| crystal | symmetry | functional | remark | result |
|---|---|---|---|---|
| Fe1 Mn1 Ni2 | I-4m2, No. 119 | PET-OMat-S (machine-learned potential) | not the ground state | unit cell volume 88.31 Å³; number of formula units Z 2 |
| Ca4Cu6AlInSn8 | I-42m | PET-OMat-S (machine-learned potential) | - | unit cell volume (40 atoms) 902.2 Å³; volume per atom 22.56 Å³ |
| Al4 In1 N6 Sc1 | P3m1, No. 156 | DFT-PBEsol | - | unit cell volume 142.4 Å³; number of atoms in the cell 12 |
| KSrCrO4 | Pnma | r2SCAN+U | - | unit cell volume (28 atoms) 425.3 Å³; volume per atom 15.19 Å³ |
| S1 Ti1 | P-6m2, No. 187 | DFT-PBEsol | - | unit cell volume 28.64 Å³; number of formula units Z 1 |
| C4H8N2O2Se | P-1, No. 2 | r2SCAN+D3(BJ)-ATM | - | unit cell volume 330.5 Å³; number of formula units Z 2; volume per atom 9.722 Å³ |
| Li1 Rh1 | P-6m2, No. 187 | DFT-PBEsol | - | unit cell volume (Z = 1) 26.24 Å³ |
| Ge1 Ni1 Pt1 | Pmn2_1, No. 31 | DFT-PBEsol | - | unit cell volume (Z = 4) 166.4 Å³; volume per atom 13.87 Å³ |
| B2 Ca1 K1 Na2 Pd6 | P6/mmm, No. 191 | DFT-r2SCAN | - | unit cell volume (Z = 1) 217.4 Å³ |
| NiMo2Si2 | C2/m | DFT-PBEsol | - | unit cell volume 262.2 Å³; number of formula units Z 4 |
| Hf1 O1 Zr3 | C2/m, No. 12 | DFT-r2SCAN | - | unit cell volume (20 atoms) 378.6 Å³ |
| Au3 B1 Mg1 | Amm2, No. 38 | DFT-PBEsol | - | unit cell volume (10 atoms) 162.2 Å³; volume per atom 16.22 Å³ |
| Mo1 S4 W1 | Pmma, No. 51 | optB88-vdW | - | unit cell volume (12 atoms) 221.9 Å³ |
| Ca1 O6 Sr1 Zr2 | P4/mmm, No. 123 | SevenNet-0 (machine-learned potential) | - | unit cell volume 146.1 Å³; number of formula units Z 1 |
| Ba1 Ge1 Ni1 | Pnma, No. 62 | vdW-DF2 | - | unit cell volume (12 atoms) 330.5 Å³ |
| NbRhPb | F-43m | WC | - | unit cell volume (Z = 4) 240.8 Å³; volume per atom 20.07 Å³ |
| SmAlO3 | Pnma | DFT-PBE | - | unit cell volume (20 atoms) 215.0 Å³ |
| Mo1 Ni1 Pt3 Si7 | Pmm2, No. 25 | DFT-r2SCAN | - | unit cell volume (Z = 1) 186.5 Å³; volume per atom 15.54 Å³ |
| CsTlHfF6 | P312 | DFT-r2SCAN | - | unit cell volume 212.9 Å³; number of atoms in the cell 9 |
| Ge1 Mo4 Sn3 | P-6m2, No. 187 | HISS+SOC | - | unit cell volume 142.4 Å³; number of formula units Z 1 |
| Pt1 Sc1 Sr1 | P4/nmm, No. 129 | DFT-r2SCAN | - | unit cell volume 162.6 Å³; number of formula units Z 2; volume per atom 27.10 Å³ |
| Cu2B2Se3S | C2 | DFT-r2SCAN | - | unit cell volume 258.2 Å³; number of formula units Z 2; volume per atom 16.14 Å³ |
| O3 Pb1 Ti1 | R3m, No. 160 | DFT-PBE | - | unit cell volume (hexagonal axes) 195.3 Å³; number of atoms in the cell 15 |
| C1 Mo2 | I4/mcm, No. 140 | DFT-r2SCAN | - | unit cell volume 141.2 Å³; number of atoms in the cell 12 |